formula	symmetry	method	remark	result
LaMnCuC	P4/nmm	r2SCAN	The state that began with all its spins parallel has moments of quite other sizes, and lies 27 meV per spin above this order in r2SCAN, which is far less than in the model. So its spins don't follow the model, and none of these values can be relied on	mean spins with what they induce (Mn) 2.55 μB
Mn3GeBr8	R-3m	r²SCAN+U+rVV10	-	mean spins with what they induce (Mn) 5 μB
V2MnAl	Immm	r2SCAN	-	mean spins with what they induce (V) 1.67 μB; mean spins with what they induce (Mn) 2.63 μB
Ba2LaIrO6	C2/m	r2SCAN	-	mean spins with what they induce (Ir) 1.98 μB